Simulation summary

| formula | symmetry | theory | optimal orientation-averaged n-type S²σ from a model fitted to full e-ph matrix elements [μW/(cm K²)] |
|---|---|---|---|
| InGaAl2O6 | C2/c | a model fitted to full electron-phonon transport (PBEsol, on bands fitted to HSE06's) | 3.1 |
| SrZn2O3 | Immm | a model fitted to full electron-phonon transport (PBEsol, on bands fitted to HSE06's) | 2.5 |
| Si | - | a model fitted to full electron-phonon transport (PBEsol, on bands fitted to HSE06's) | 130 |
| Bi2OSe2 | P4/nmm | a model fitted to full electron-phonon transport (PBEsol, on bands fitted to HSE06's, with spin-orbit coupling) | 27 |